InGa5P3As3 in Cm
functional: GGA-PBEsol
unit-cell volume (Z = 2): 532.8 Å³

Ac2Ru in I4/mcm
functional: GGA-PBE
unit-cell volume (12 atoms): 378.1 Å³
volume per atom: 31.51 Å³

HfTe in P-3m1
functional: r²SCAN+D4
unit-cell volume (Z = 6): 279.8 Å³

BAl6Sb6As in R3m
functional: r²SCAN
unit-cell volume (hexagonal axes): 1132 Å³
number of formula units Z: 3
volume per atom: 26.95 Å³

GeO2 in I4/m
functional: SOGGA
unit-cell volume: 274.2 Å³
number of atoms in the cell: 24

SrPoO3 in R-3
functional: r²SCAN
unit-cell volume (hexagonal axes, 30 atoms): 519.6 Å³

MgCd2O3 in Cm
functional: SevenNet-l3i5 (machine-learned potential)
unit-cell volume: 185.7 Å³
number of formula units Z: 2

Y4SiBiSe2 in P2/m
functional: r²SCAN+rVV10
unit-cell volume (8 atoms): 208.5 Å³
volume per atom: 26.06 Å³

Co2Mo2Te2O13 in P1
functional: r²SCAN+U+rVV10
unit-cell volume: 296.0 Å³
number of atoms in the cell: 19
volume per atom: 15.58 Å³

Fe3Co2Ni in P4/mmm
functional: MACE-MPA-0 (machine-learned potential)
unit-cell volume (Z = 1): 70.25 Å³

Ba3Cr2O8 in R-3m
functional: r²SCAN
unit-cell volume (hexagonal axes, Z = 3): 611.5 Å³
volume per atom: 15.68 Å³

HfVMo2N4 in Pmm2
functional: SevenNet-0 (machine-learned potential)
unit-cell volume: 81.43 Å³
number of atoms in the cell: 8

AuAlS2 in Ibam
functional: optB88-vdW
unit-cell volume (16 atoms): 348.3 Å³

InSe in I4/mmm
functional: r²SCAN
unit-cell volume (8 atoms): 261.9 Å³
volume per atom: 32.74 Å³

antiperovskite La3InO in Pm-3m
functional: GGA-PBEsol
unit-cell volume (5 atoms): 126.1 Å³

Pb2SnSSe2 in P-3m1
functional: GGA-PBEsol
unit-cell volume (6 atoms): 160.8 Å³

Ba3HfSn2O9 in P4/mmm
functional: GGA-PBE
unit-cell volume: 220.0 Å³
number of atoms in the cell: 15

In2GeTe in I-42d
functional: r²SCAN+rVV10
unit-cell volume: 515.0 Å³
number of formula units Z: 4

In3Ga in Cmmm
functional: GGA-PBEsol
unit-cell volume: 189.3 Å³
number of atoms in the cell: 8
volume per atom: 23.67 Å³

NaGaSeTe in R3m
functional: DFT-LDA
unit-cell volume (hexagonal axes, Z = 3): 348.2 Å³

ZrO in P4/nmm
functional: HSE
unit-cell volume (4 atoms): 50.88 Å³

La3SiN4F in Pnma
functional: r²SCANh
unit-cell volume (Z = 4): 528.1 Å³

Rb2K4O3 in C2/m
functional: r²SCAN
unit-cell volume: 825.1 Å³
number of atoms in the cell: 36

HgBe3S2Se2 in Cmm2
functional: r²SCAN
unit-cell volume: 295.4 Å³
number of atoms in the cell: 16
volume per atom: 18.46 Å³

SrCu2Sb2 in I4/mmm
functional: r²SCAN
unit-cell volume: 230.3 Å³
number of formula units Z: 2
volume per atom: 23.03 Å³

Hf2Zr7Co2As4 in P4/mbm
functional: GGA-PBE
unit-cell volume: 563.4 Å³
number of atoms in the cell: 30
volume per atom: 18.78 Å³

C4H10Cl2N10Zn in C2/c
functional: PET-MAD-S 1.6+D3(BJ) (machine-learned potential)
unit-cell volume (Z = 4): 1158 Å³

B3GaN4 in P3m1
functional: DFT-LDA
unit-cell volume (Z = 1): 56.06 Å³
volume per atom: 7.007 Å³

ZnY2ScC in P4/mmm
functional: GGA-PBEsol
unit-cell volume (5 atoms): 104.2 Å³
volume per atom: 20.83 Å³

VCr in Imma
functional: PET-OMat-S (machine-learned potential)
unit-cell volume: 99.06 Å³
number of atoms in the cell: 8

Ca2Rh2Sb in C2/c
functional: r²SCAN+rVV10
unit-cell volume (Z = 4): 432.6 Å³

Na4Cd4As3P in P-43m
functional: DFT-LDA
unit-cell volume (12 atoms): 259.7 Å³